| Compound | Space group | System | Theory | Remark | Result | observed |
|---|---|---|---|---|---|---|
| Nb4Rh | I4/m, no. 87 | - | vdW-DF-cx | - | lowest q = 0 optical phonon frequency ν_opt (minus sign if imaginary) 137.7 1/cm | - |
| NbAu2Zn | Fm-3m | - | vdW-DF2 | - | DOS within ~0.2 eV of EF 0.794 states/eV per atom; mean magnitude of the group velocity on the Fermi surface 3.299 10⁵ m/s | - |
| Fe4InGa | P-3m1, no. 164 | 2 + 2 superlattice | HSE06 | - | DOS within ~0.4 eV of EF 0.262 states/eV per atom; spin polarisation near the Fermi level -10.97 %; max. atomic spin moment ms 2.877 Bohr magnetons | - |
| amorphous 81.8La2O3·18.2ZrO2 | - | - | r2SCAN+rVV10 | a learned potential made the glass | phonon heat capacity Cv(100 K) in the harmonic approximation 0.177 J/g·K; phonon heat capacity Cv(150 K) in the harmonic approximation 0.247 J/g·K; phonon heat capacity Cv(200 K) in the harmonic approximation 0.293 J/g·K; phonon heat capacity Cv(250 K) in the harmonic approximation 0.323 J/g·K; phonon heat capacity Cv(300 K) in the harmonic approximation 0.342 J/g·K; phonon heat capacity Cv(400 K) in the harmonic approximation 0.365 J/g·K | - |
| MgMn2SnO6 | R3, no. 146 | - | r2SCAN+U and HSE06 | - | static k value 14.2 | - |
| CuInHfS4 | Imma, no. 74 | H_{i}, in the growth that favours it most | r2SCAN with HSE06 band edges | - | defect formation energy E^f for a mid-gap Fermi level 1.15 eV | - |
| C15H11ClO4 | P21 | - | r2SCAN+rVV10 | - | electron m* (∥ a) 3.0 m_0; electron mass parallel to the b-axis 10 m_0 | - |
| Fm-3m Pt (100)/Pa-3 RuS2 (100) interface | - | - | r2SCAN+rVV10 | - | shortest nearest-neighbour distance across the interface 2.22 angstrom; interfacial dipole energy 0.986 eV | - |
| Cs2Sr2BiAs | P4mm, no. 99 | - | r2SCAN+rVV10 shifted to the HSE06 gap | - | calculated energy difference ΔE (absorption onset minus band gap) 0.47 eV; threshold energy for direct absorption of 10 per micrometer 2.32 eV; optical absorption coefficient for vertical transitions at a wavelength of 589 nm 3.6 per μm; ideal PCE at 0.5 μm absorber thickness (direct transitions only) 21.1 % | - |
| Ba3PtO4 | I4/mmm, no. 139 | - | r2SCAN+rVV10 | - | E_form -2.35 eV atom⁻¹ | - |
| Au6SnSb | I4/mmm | - | r2SCAN | - | bare conduction-electron plasma energy Ep 5.31 eV; lowest of the three principal unscreened plasma energies 4.92 eV; lowest plasmon energy 12.47 eV; quasi-static Q_LSPR (−ε1/ε2) at 633 nm 0.55; percentage of solar radiation absorbed by an opaque slab 28 %; fraction of daylight transmitted by a 10-nm-thick film 17 % | - |
| Ga2Te3 | Cc, no. 9 | mobile electrons | HSE06 + spin-orbit coupling | - | maximum S²σ/τ at 300 K for abs(S) ≥ 100 μV/K 9.5 ×10¹⁰ W/(m K² s) | - |
| HfFe4Al8 | I4/mmm, no. 139 | - | PBEsol | - | λep (minority spin) 0.38; transport EPC parameter in the minority spin channel 0.32 | - |
| Nb5Si3 | I4/mcm, no. 140 | - | r2SCAN | - | thermal expansion coefficient along the a axis at 300 K 5.8 ppm/°C; αb (300 K) 5.8 ppm/°C; lattice thermal expansion coefficient (1/c)(dc/dT) at 300 K 6.2 ppm/°C | linear thermal expansion coefficient 7.3 10⁻⁶/K, linear thermal expansion coefficient 4.6 10⁻⁶/K (along c, 293 to 923 K) |
| NiPd5Zn6 | Cmmm | - | r2SCAN | - | elastic modulus c11 231 GPa; elastic modulus c12 116 GPa; elastic modulus c13 146 GPa; elastic modulus c22 231 GPa; elastic modulus c23 145 GPa; elastic modulus c33 184 GPa | - |
| CaP4O11 | P2_1/c, no. 14 | (10-1) facet, outermost layer half a layer of O, subsurface half a layer of O and PO, from the bulk band edges | HSE06 | - | surface ionization energy 9.82 eV | - |
| Ba3SrTe4 | Cmmm | - | HSE06 | - | high-frequency dielectric constant 5.27; index of refraction (n) 2.30; birefringence δ 0.002; reflectance R (hν < Eg) 0.155; electronic polarisability 46.7 Å³ per formula unit | - |
| C22H24Er2O16 | P-1 | - | r2SCAN+rVV10 | - | occupation n_2p per O atom 4.8; occupied O 2p band centre relative to the VBM -3.26 eV | - |
| Rb2UO2F4 | C2/m, no. 12 | - | r2SCAN | - | EFG Vzz (O) 1.09 ×10²¹ V/m²; O-site field-gradient asymmetry parameter 0.23; absolute value of the nuclear quadrupole coupling constant of oxygen 0.674 MHz; max. NQR freq. (O) 0.200 MHz; EFG Vzz (F) -3.46 ×10²¹ V/m²; F-site field-gradient asymmetry parameter 0.89 | - |
| BrF5 | Cmc2_1, no. 36 | at 3 GPa | r2SCAN+D3(BJ) | - | lowest q = 0 optical phonon frequency ν_opt (minus sign if imaginary) -53.13 1/cm | - |
| Ba2Hg(BO3)2 | Aea2 | - | r2SCAN0 | - | magnetic moment 0.00 Bohr magnetons per atom | - |
| stannite-type CuZn2GaS4 | - | V_{S} (q = 0), S-rich | r2SCAN | - | formation enthalpy 3.54 eV | - |
| Fm-3m Ag (111)/Pnma InSbS3 (001) interface | - | - | r2SCAN+rVV10 | - | shortest nearest-neighbour distance across the interface 2.60 angstrom; interfacial dipole energy -0.162 eV | - |
| SrB2PbSe6 | R-3, no. 148 | - | PBEsol | - | DOS within ~0.2 eV of EF 0.228 states/eV per atom | - |